Crystal  Symmetry  Case  Theory  Remark  Result
SrRuTeO6  P312  -2.25% biaxial strain parallel to (0001)  HSE  -  (0001) out-of-plane strain 2.216 %
Sr6YMn(BO3)6  P-1  -  HSE  -  calculated Eg 3.0 eV
langasite-type Sr3Ga3TaSi2O14  -  -  r²SCAN  -  high-frequency dielectric constant ε∞ 3.23; ionic contribution to the dielectric constant 10.3; refractive index 1.80; refractive index anisotropy (Δn) 0.059; below-bandgap Fresnel reflectance 0.081; electronic polarisability 30.9 Å³ per formula unit
Mo3NiPtN  P213  -  r²SCAN  -  average net Bader charge per Mo atom 0.96 e; average net Bader charge per Ni atom -0.19 e; average net Bader charge per Pt atom -1.18 e; average net Bader charge per N atom -1.50 e
Cs3BS2O  Pm  -  GGA-PBEsol  doubtful: the cell and its end members may not have kept one structure  excess enthalpy over a mechanical mixture of P63/m Cs3BO3 and P63/m Cs3BS3 0.599 meV/atom
Fm-3m Al(111) on I4/mmm WSi2(101), fit 3  -  -  r2SCAN+rVV10  -  work of separation (WoS) 2.25 J/m2; shortest nearest-neighbour distance across the interface 2.43 Å; contact potential difference -1.13 eV
Rb2LaBiSe4  P2/m  neutral point defect Bi_{La}, 32-atom supercell, referenced to the pure elements  HSE  doubtful: it includes the strain energy of another functional's geometry  energy of formation 4.7 eV
Y2Sn5  Pmmn  -  r²SCAN  -  root-mean-square displacement of yttrium atoms along a at 298 K 0.086 Å; rms displacement of Y along the b axis at 298 K 0.083 Å; root-mean-square displacement of yttrium along the c axis at 298 K 0.087 Å; root-mean-square displacement of tin atoms along a at 298 K 0.093 Å; rms displacement of Sn along the b axis at 298 K 0.096 Å; root-mean-square displacement of tin along the c axis at 298 K 0.104 Å
NaCu3Mg2Ru2O12  Pn-3  -  r2SCANh  -  calculated Eg (direct) 1.09 eV; D_calc 5.49 g/cc; formation energy with respect to competing phases 6 meV/atom
ZnCr2F12  P-1  -  r2SCAN+U+rVV10  without LO-TO splitting  highest Γ-point phonon frequency 774 cm^-1
Cs3AsCl6  P21/c  -  r2SCAN+rVV10  -  E above hull 64 meV/atom; cohesive energy Ec 3.09 eV per atom; D_calc 3.25 g/cc
SrIn2P2  P63/mmc  -  r2SCAN+rVV10  -  ΔHf -0.8 eV per atom